At the r2SCAN meta-GGA level, B1 Pt3 Rh1 [Immm, orthorhombic] shows a states at the Fermi level of 0.90 per eV per atom. At the r2SCAN meta-GGA level, Te1 Y2 Zn2 [R-3m, rhombohedral] shows a states at the Fermi level of 0.77 per eV per atom. At the r2SCAN meta-GGA level, Ag7 In1 Sb2 Zn2 [Cmmm, orthorhombic] shows a states at the Fermi level of 0.26 per eV per atom. At the r2SCAN meta-GGA level, HfRh5In4 [P4/mmm] shows a states at the Fermi level of 0.50 per eV per atom. At the r2SCAN meta-GGA level, CrPd12Al3 [P4/mmm] shows a states at the Fermi level of 0.73 per eV per atom. At the r2SCAN+rVV10 level, Cs3 Li1 Te6 U2 [C2/m, monoclinic] shows a states at the Fermi level of 0.21 per eV per atom. At the r2SCAN meta-GGA level, Ni1 Rh3 Sn4 Sr2 [P-4m2, tetragonal] shows a states at the Fermi level of 0.67 per eV per atom. At the r2SCAN meta-GGA level, P1 Pd6 Sb2 [P-62m, hexagonal] shows a states at the Fermi level of 0.55 per eV per atom. At the r2SCAN meta-GGA level, Au1 B1 Ir3 La1 [P6/mmm, hexagonal] shows a states at the Fermi level of 0.63 per eV per atom. At the r2SCAN meta-GGA level, Cu1 Ga1 Zn3 [Cmcm, orthorhombic] shows a states at the Fermi level of 0.20 per eV per atom. According to r2SCAN meta-GGA, Hf2Ni3IrSi4 [P-4m2] has a states at the Fermi level of 0.30 per eV per atom. According to r2SCAN meta-GGA, Ca4TlPb3 [P4/mmm] has a states at the Fermi level of 0.41 per eV per atom.